Calculated properties

With r2SCAN, we obtain for CoNiAl2 (space group Pmma) (+1% biaxial strain in the (010) plane) an electronic density of states near the Fermi level (within about 0.2 eV) of 0.509 states/eV per atom, a total energy per atom referenced to zero strain of 1.545 meV per atom and an avg. in-plane stress (+ = tension) of 2.666 GPa.
With r2SCAN, we obtain for Ca4RhCu (space group C2/c) an avg. Bader vol. (Ca) of 19.1 Å³, an avg. Bader vol. (Rh) of 41.6 Å³ and an avg. Bader vol. (Cu) of 50.3 Å³.
Calculations on tetragonal AcFN2Np (space group P4/nmm, no. 129) with r2SCAN yield a Np magnetic moment of 2.41 μB.
Calculations on KTi(CN2)2 (space group P-3m1) with r2SCAN yield a formation enthalpy of -0.53 eV atom⁻¹.
Calculations on Sr2Pt3InGa4 (space group P-4m2) with r2SCAN yield a real part of the dielectric function at 633 nm of -9.6 and an imaginary part of the dielectric function at 633 nm of 15.
Calculations on cubic Br8Na6Zn (space group Fm-3m, no. 225) with r²SCAN + SOC yield a spin splitting of the valence band of 0.00 meV, a spin-splitting coefficient αVB of 0.00 eV Å, a spin-splitting energy ΔE (CB) of 0.00 meV and a coefficient α of the linear-in-k spin splitting in the conduction band of 0.00 eV Å.
With r2SCAN, we obtain for a (10-10)-oriented surface of hexagonal C3GeTi4 (space group P6_3/mmc, no. 194) (outermost layer Ge (out of Ti2GeC2), subsurface 2 Ti (out of Ti4C2), 2 C (out of Ti2GeC2), Ti2Ge (out of Ti2GeC2), Ti2C2 (out of Ti4C2), Ti2C2 (out of Ti2GeC2) and Ti2GeC2) a Ge surface-atom displacement along the outward normal, referenced to the slab center of -0.12 Å.
Calculations on antiperovskite Cr3NPt with MS-B86bl (remark: not the ground state; doubtful) yield an average volume per atom of 11.0 Å^3/atom.
Calculations on orthorhombic CdFe5 (space group Cmmm, no. 65) with HSE06 yield a formation enthalpy of 0.13 eV atom⁻¹.
Calculations on orthorhombic GeSbTe (space group Pnna, no. 52) (temperature: 600, bands: hse06, carriers: electrons, doping: 19) with strained cells' stresses (r²SCAN+rVV10) yield an AMSET input longitudinal modulus of 41 GPa.
With HSE06@PBE, we obtain for CuAu-ordered Ga0.5Al0.5As (space group P-4m2, no. 115) (at a pressure of 2 GPa) a calculated energy band gap of 1.88 eV.
With rev-vdW-DF2, we obtain for hexagonal In2MgS4 (space group P6_3mc, no. 186) ([1-100] axis strained uniaxially by -1%) a calculated minimum direct band gap of 0.476 eV.
Calculations on MgPb2S3 (space group Immm) with HSE06 (remark: doubtful) yield a mh* (harmonic average over directions) of 0.378 m₀.
With r2SCAN, we obtain for rhombohedral AlAsBeTe (space group R3m, no. 160) a bulk modulus B0 of 67 GPa.
Calculations on a (0 0 1)-oriented surface of α-B2CuO6Sr2 (outermost layer 2 O, subsurface SrB) with r2SCAN yield an energy separation of unfilled surface states below the conduction-band bottom of 0.82 eV and an average surface stress (fxx + fyy)/2 (positive in tension) of 0.6 N/m.
With r2SCAN, we obtain for Zr4RhPd3 (space group Pm) a bandwidth of hyperbolic dispersion of 0.00 eV and an average interband contribution to Im(ε) in the 800–2500 nm range of 38.
Calculations on monoclinic AuRbSSe2U (space group C2/m, no. 12) with r²SCAN+rVV10 yield a calculated energy band gap of 0.68 eV.
With r2SCAN, we obtain for rhombohedral As2Ca3O8 (space group R-3m, no. 166) an elastic stiffness C11 of 159 GPa, an elastic stiffness C12 of 61.7 GPa, an elastic stiffness C13 of 73.7 GPa, an elastic stiffness C33 of 254 GPa, an elastic stiffness C44 of 3.5 GPa and an elastic stiffness C14 of 8.9 GPa.
Calculations on tetragonal CrCu2NZn (space group P4/mmm, no. 123) ((001) biaxial strain, ε = -4.5%) with LDA yield a magnetization M of 0.19 Bohr magnetons per atom.
With BEEF-vdW, we obtain for Ti2Nb (space group I4/mmm) a ρλ figure of merit for basal-plane transport of 7.323 10⁻¹⁶ Ω m² and a ρ0λ along c of 5.983 10⁻¹⁶ Ω m².
With r2SCAN, we obtain for rhombohedral MgO8S2Sr (space group R-3, no. 148) (T = 300 K) a median MFP of heat-carrying phonons of 7.0 nm, a thermal-conductivity-weighted median phonon group velocity of 2.7 km s⁻¹ and a median lifetime of heat-carrying phonons of 2.6 ps.
Calculations on cubic RhZn3 (space group Pm-3m, no. 221) with r2SCAN yield an interband imaginary permittivity ε″ at 3 eV of 8.3 and an interband imaginary permittivity ε″ at 5 eV of 7.6.
Calculations on sulvanite-type Cu3Se4Ta with r2SCAN yield an electron DOS effective mass of 2.7 m₀, a conduction band effective density of states Nc at 300 K of 1.1e+20 cm^-3, an energy separation between the two lowest conduction bands of 0.47 eV, a valence-band hole effective mass of 0.83 m₀, a hole density-of-states effective mass of 1.9 m₀ and a NV (300 K) of 6.4e+19 cm^-3.
With LDA, we obtain for orthorhombic C3Ti3Zr (space group Cmcm, no. 63) (using the Ti3VC3 cell parameters) an electronic density of states near the Fermi level (within about 0.4 eV) of 0.412 states/eV per atom.